Simulation summary

SrSn3Se4 in Pm / r2SCAN+rVV10 / mass-specific isochoric heat capacity at 298 K 0.256 kJ/(kg K)
HfZrMoIr in F-43m / PBEsol / ΔEf -0.5 eV/atom
RbScS2 in R-3m, holes / HSE06 with spin–orbit coupling / thermoelectric power (TEP) at 900 K with doping of 1e+18 per cubic centimetre 689 μV K⁻¹ / thermoelectric power (TEP) at 900 K with doping of 1e+19 per cubic centimetre 491 μV K⁻¹ / thermoelectric power (TEP) at 900 K with doping of 1e+20 per cubic centimetre 296 μV K⁻¹ / thermoelectric power (TEP) at 900 K with doping of 1e+21 per cubic centimetre 120 μV K⁻¹
Na2WO4 in Fd-3m / r2SCAN / ⟨γ⟩_Wulff 0.58 J/m2 / flatness of the minimum-surface-energy crystal shape 1 / crystal elongation from the Wulff construction 1 / Wulff shape sphericity Ψ 0.91 / formation energy ΔEf for a 5 nm crystallite -2.276 eV/atom